DFT results

According to HISS, EuPt [P63/mmc, hexagonal] (remark: another spin order may be lower) has a total spin moment of 7.11 μB/formula unit.
According to r²SCAN+rVV10, Ir3S8 [R-3] has a total spin moment of 0.00 μB/formula unit.
At the r2SCAN meta-GGA level, Ca2Ta2O7 [P21] shows a magnetic moment of 0.00 μB/formula unit.
According to PBE+U, CrCs4O4 [C2/c, monoclinic] (remark: another spin order may be lower) has a net magnetic moment of 2.00 μB per formula unit.
According to r2SCAN meta-GGA, CaCoGe2Pd [I-4m2, tetragonal] has a magnetic moment of 0.00 μB/formula unit.
At the r2SCAN meta-GGA level, CsInTe2 [C2/c] shows a magnetic moment per formula unit of 0.00 μB.
At the PBE0 level, siderite (iron carbonate) (remark: in its own antiferromagnetic order) shows a net magnetic moment of 0.00 μB per formula unit.
At the r2SCAN meta-GGA level, AlGe4K2Mn3 [P4/nmm, tetragonal] shows a total magnetic moment per formula unit of 0.00 μB.
According to HLE17, Ir3Mn2RhTa2 [Fmmm, orthorhombic] (remark: another spin order may be lower) has a magnetic moment per formula unit of 7.63 μB.
According to DFT (PBEsol), Ca2O6RuZr [Fm-3m, cubic] (remark: another spin order may be lower) has a net moment of 1.99 μB/formula unit.
At the r²SCAN+U+rVV10 level, CsVBr3 [P63/mmc] shows a magnetic moment of 0.00 μB per formula unit.
According to r²SCAN+rVV10, Li2S3Ti [Fddd, orthorhombic] has a total magnetic moment of 0.00 μB/formula unit.
At the r2SCAN meta-GGA level, FePd2Te2 [Ibam, orthorhombic] shows a magnetic moment of 2.88 μB/formula unit.
At the r2SCAN meta-GGA level, Ti6FeSb [P42/mnm] shows a magnetic moment of 0.00 μB/formula unit.
At the r2SCAN meta-GGA level, Sn3Y5Zn [P63/mcm, hexagonal] shows a net magnetic moment of 0.00 μB per formula unit.
At the r²SCAN+U+rVV10 level, F4MgMn [P21/c, monoclinic] shows a net magnetic moment of 0.00 μB/formula unit.